Simulation summary

r²SCAN run on monoclinic Mg3HfZr5 (Cm) finished: volume of the unit cell = 420.5 Å³, number of formula units Z = 2, volume per atom = 23.36 Å³
r²SCAN run on tetragonal ScTiPt2 (P4/mmm) finished: volume of the conventional unit cell (Z = 1) = 67.33 Å³
r²SCAN run on monoclinic Zr15RhSi16 (C2) finished: cell volume = 1116 Å³, number of atoms in the cell = 64, volume per atom = 17.44 Å³
rigid-ion Morse (force field) run on orthorhombic Sn2SiGeO8 (Immm) finished: unit cell volume = 248.7 Å³, number of atoms in the cell = 24